Computed values

Compound  Symmetry  Method  Imaginary part of the dielectric constant due to interband transitions at 0.5 eV  Imaginary part of the dielectric constant due to interband transitions at 0.75 eV  Imaginary part of the dielectric constant due to interband transitions at 1 eV  Imaginary part of the dielectric constant due to interband transitions at 1.25 eV  Imaginary part of the dielectric constant due to interband transitions at 1.5 eV  Imaginary part of the dielectric constant due to interband transitions at 2 eV
Ni9GeAs2  P4/mmm  r²SCAN  38  21  29  63  61  24